First-principles data

copper indium diselenide (space group I4_1/amd, tetragonal) was studied in DFT-PBEsol, where its conventional cell volume (16 atoms) equals 318.4 Å³ and its volume per atom equals 19.90 Å³.
Mg7Sb10O18Br8 (space group P-1, triclinic) was studied in r2SCAN+U+rVV10, where its unit cell volume equals 807.1 Å³, its number of formula units Z equals 1 and its volume per atom equals 18.77 Å³.
ScGaTe3 (scandium gallium telluride) (space group P3m1, trigonal) was studied in PBE+D3(BJ), where its conventional cell volume equals 153.0 Å³ and its number of atoms in the cell equals 5.
Within DFT (r2SCAN), the Ti-Mo compound Ti4Mo5 (space group C2/m, monoclinic) is found to have a unit cell volume (Z = 2) of 285.3 Å³.
Within DFT (LDA), BaMgPb (space group P4/nmm) is found to have a unit cell volume of 192.6 Å³, a number of formula units Z of 2 and a volume per atom of 32.10 Å³.
Nb4AsPTe4 (space group P-3m1) was studied in r2SCAN+rVV10, where its unit cell volume (Z = 1) equals 233.7 Å³.
τ-manganese aluminum was studied in DFT-PBEsol, where its unit cell volume equals 25.49 Å³ and its number of formula units Z equals 1.
Mg2ZnCdTi2O8 (space group Imm2) was studied in PBE0, where its conventional cell volume equals 314.3 Å³, its number of formula units Z equals 2 and its volume per atom equals 11.22 Å³.
TlCaI3 (thallium calcium iodide) (space group Pm-3m, cubic) was studied in r2SCAN+rVV10, where its unit cell volume equals 219.4 Å³ and its number of formula units Z equals 1.
Cd2Pb2P3Sb (space group C2) was studied in DFT (r2SCAN), where its cell volume V equals 467.4 Å³ and its number of formula units Z equals 2.
MnFe6Ge6 (manganese iron germanide) (space group Immm, orthorhombic) was studied in DFT (r2SCAN), where its unit-cell volume (26 atoms) equals 353.6 Å³ and its volume per atom equals 13.60 Å³.
TiSn3C4 (space group P3m1) was studied in DFT-PBEsol, where its cell volume V equals 121.2 Å³, its number of atoms in the cell equals 8 and its volume per atom equals 15.15 Å³.